Calculated properties

- tetragonal Sc₅Pd₂As (No. 140): r2SCAN meta-GGA E above hull 62 meV atom⁻¹, E_coh 4.74 eV/atom, Fermi-level density of states 0.71 per eV per atom, band value of the electronic specific heat coefficient 13.28 mJ/(mol K²), mass per unit volume 5.33 g cm⁻³
- MgRhGe4 (I4/mcm): r2SCAN meta-GGA E above hull 161 meV atom⁻¹, E_coh 3.92 eV/atom, Fermi-level density of states 0.31 per eV per atom, band value of the electronic specific heat coefficient 4.38 mJ/(mol K²), mass per unit volume 6.55 g cm⁻³